{"formula": "CuGeO3", "sg": "P21/c", "xc": "r2SCAN+U", "thermal-conductivity-weighted median phonon mean free path Λ50 at 300 K (Boltzmann transport, r2SCAN with Hubbard U) [nm]": 50.3, "relative weight of four-phonon processes in the scattering of heat-conducting phonons at 300 K (r2SCAN+U Boltzmann transport) [%]": 6.0}